Computed values

Crystal	Space group	Method	ε′(633 nm)	Optical dielectric constant (imaginary part, 633 nm)
MgAu7Ga2Bi2	C2/m	DFT-r2SCAN	-23	17
tetragonal Ag1 Ca5 Rh2	I4/mcm, No. 140	DFT-r2SCAN	-3.8	15